DFT results

Rb$_2$Li$_{14}$Pb$_3$O$_{14}$ (Immm), $\mathrm{F_{O}}$ defect, Wyckoff 8m, x = 0.29, y = 0, z = 0.25, optimal growth conditions for forming this defect by r²SCAN with HSE06 band edges (remark: further charges may be stable) -> defect formation energy at the valence band maximum (q = +1) -1.43 eV, defect formation energy at the valence band maximum (q = -1) 4.17 eV
P$_2$Te$_2$O$_9$ (Cc), $\mathrm{F_{O}}$ defect, 4a position (0.07, 0.09, 0.17), optimal growth conditions for forming this defect by r²SCAN with HSE06 band edges (remark: further charges may be stable) -> defect formation energy at the valence band maximum (q = +1) -1.77 eV, defect formation energy at the valence band maximum (q = 0) 1.99 eV, defect formation energy at the valence band maximum (q = -1) 5.80 eV
HgCd$_2$Se$_2$S (Cmc2$_1$), $\mathrm{Li_{Cd}}$ defect, defect formation energy minimized over growth conditions by r²SCAN+rVV10 with HSE06 band edges -> defect formation energy at the valence band maximum (q = +1) 1.46 eV, defect formation energy at the valence band maximum (q = 0) 1.02 eV, defect formation energy at the valence band maximum (q = -1) 1.06 eV
La6WO12 (R-3), interstitial O, in the growth that favours it most by r²SCAN with HSE06 band edges -> defect formation energy at the valence band maximum (q = +2) 0.09 eV, defect formation energy at the valence band maximum (q = +1) 1.17 eV, defect formation energy at the valence band maximum (q = 0) 2.02 eV, defect formation energy at the valence band maximum (q = -1) 4.19 eV, defect formation energy at the valence band maximum (q = -2) 5.69 eV